First-principles data

Crystal, Symmetry, Functional, Net magnetic moment [μB per formula unit]
C26H24Br2CoN4O8, P-1, r2SCAN+rVV10, 3.00
Rb2Te2, Immm, r2SCAN+rVV10, 0.00